Q: What does PET-OMAD-S+D3(BJ) (machine-learned potential) give for Cs2Pb2IBr5 (No. 139)?
A: The unit-cell volume is 801.7 Å³, the number of atoms in the cell is 20 and the volume per atom is 40.08 Å³.

Task: estimate the optPBE-vdW result for SrO3 (No. 41).
Answer: unit-cell volume 236.5 Å³, number of atoms in the cell 16 and volume per atom 14.78 Å³

Q: What does HSE06+D3 give for Li2S (P63/mmc)?
A: The unit-cell volume is 85.74 Å³ and the number of formula units Z is 2.

Q: What does PBE give for Ti3Ta3Al2C4 (No. 156)?
A: The unit-cell volume (12 atoms) is 155.9 Å³.

Q: What does optB88-vdW give for TaAg (P4/nmm)?
A: The unit-cell volume is 72.23 Å³ and the number of formula units Z is 2.

Q: What does MACE-MPA-0 (machine-learned potential) give for AlSr2NbO6 (No. 123)?
A: The unit-cell volume (Z = 1) is 125.2 Å³.

Q: What does PBEsol give for PbSi3CGe3 (No. 25)?
A: The unit-cell volume is 161.6 Å³ and the number of atoms in the cell is 8.

Q: What does PBEsol give for scheelite-type RbO4I?
A: The unit-cell volume is 460.9 Å³ and the number of atoms in the cell is 24.

Task: estimate the rev-vdW-DF2 result for rock-salt TaC (Fm-3m).
Answer: unit-cell volume (8 atoms) 88.79 Å³ and volume per atom 11.10 Å³

Q: What does PBEsol give for trigonal Cs3Sb2Cl9 (No. 150)?
A: The unit-cell volume is 457.2 Å³ and the number of atoms in the cell is 14.

Task: estimate the r²SCAN result for Ti2Fe2RuIrGa2 (No. 115).
Answer: unit-cell volume (8 atoms) 106.2 Å³ and volume per atom 13.27 Å³

Task: estimate the PBE result for NaAlO2 (Fd-3m).
Answer: unit-cell volume 516.5 Å³, number of formula units Z 8 and volume per atom 16.14 Å³

Q: What does PBE give for BaSrZr2O6 (No. 225)?
A: The unit-cell volume is 593.7 Å³, the number of atoms in the cell is 40 and the volume per atom is 14.84 Å³.

Task: estimate the LDA result for Ca2MgCd3Sb4 (No. 8).
Answer: unit-cell volume (20 atoms) 532.0 Å³

Task: estimate the PBEsol result for Zn3InAlO6 (No. 160).
Answer: unit-cell volume (hexagonal axes, 33 atoms) 393.0 Å³

Q: What does r²SCAN+D3(BJ)-ATM give for rhombohedral BiAlO3?
A: The unit-cell volume (hexagonal axes) is 330.5 Å³, the number of atoms in the cell is 30 and the volume per atom is 11.02 Å³.

Task: estimate the HSEsol result for Ga5P3Se3 (No. 25).
Answer: unit-cell volume (11 atoms) 240.3 Å³

Task: estimate the r²SCAN+rVV10 result for AsCl5 (No. 215).
Answer: unit-cell volume 188.0 Å³ and number of formula units Z 1

Task: estimate the PET-OMAD-S (machine-learned potential) result for Ca2W2N5 (No. 12).
Answer: unit-cell volume 259.6 Å³ and number of formula units Z 2

Task: estimate the SevenNet-0 (machine-learned potential) result for Li2Ca2Br5Cl (No. 1).
Answer: unit-cell volume 284.3 Å³, number of formula units Z 1 and volume per atom 28.43 Å³

Task: estimate the r²SCAN+rVV10 result for Fe2O(OH)2Cl2 (No. 12).
Answer: unit-cell volume (Z = 2) 234.9 Å³ and volume per atom 13.05 Å³

Q: What does PBEsol give for CuHg2GaTe2S2 (C2)?
A: The unit-cell volume is 411.1 Å³ and the number of formula units Z is 2.

Q: What does r²SCAN+U give for CeU2O6 (No. 71)?
A: The unit-cell volume (18 atoms) is 244.8 Å³ and the volume per atom is 13.60 Å³.

Q: What does rev-vdW-DF2 give for Sr2Pb2Ti3O10 (Imm2)?
A: The unit-cell volume (Z = 2) is 442.7 Å³.